First-principles data

1T-TiTe₂ was studied in rev-vdW-DF2, where its volume of the unit cell (3 atoms) equals 79.42 Å³. Ba2SrGa2 in P-3m1 was studied in r2SCAN meta-GGA, where its cell volume V equals 191.7 Å³ and its number of formula units Z equals 1. Cs₃RbRhO₄ in No. 8 was studied in HSE06 hybrid DFT, where its volume of the conventional unit cell (18 atoms) equals 437.6 Å³ and its volume per atom equals 24.31 Å³. Within DFT (PBE), Pb5GeSi2 in Cm is found to have a unit cell volume of 554.4 Å³ and a number of atoms in the cell of 16. Within MACE-MPA-0 (machine-learned potential), Ti3Fe2Ga3 in P-62m is found to have a unit-cell volume (8 atoms) of 113.5 Å³. Within r2SCAN meta-GGA, PaMnGe in No. 62 is found to have a volume of the unit cell of 227.8 Å³ and a number of atoms in the cell of 12. MoSn3S8 in R-3m was studied in r2SCAN meta-GGA, where its conventional cell volume (hexagonal axes, 36 atoms) equals 837.5 Å³. Within HSE06 hybrid DFT, AgB₃O₅ in No. 19 is found to have a cell volume (Z = 4) of 451.8 Å³.